- calcium yttrium telluride CaY$_{6}$Te$_{8}$ (space group Fm$\bar{3}$m): r2SCAN+rVV10 states at the Fermi level per eV per atom of its element (Ca 3d) 0.16, states at the Fermi level per eV per atom of its element (Y 4d) 0.63, states at the Fermi level per eV per atom of its element (Te 5s) 0.004, states at the Fermi level per eV per atom of its element (Te 5p) 0.057